alpha-BeSO<sub>4</sub> by GLLB-SC (remark: doubtful) -> hole mass (harmonic mean over directions) 4.977 m_e
Tl<sub>3</sub>O<sub>2</sub> [P-3m1, No. 164], wavelength: 633, thickness: 10 by r²SCAN -> chroma C* 3, share of sunlight that a flat surface absorbs 67 %, transmittance of daylight through a film 10 nm thick 49 %, width of the hyperbolic range of photon energy 0.00 eV, contrast of the reflectance between polarisations at 633 nm 3 points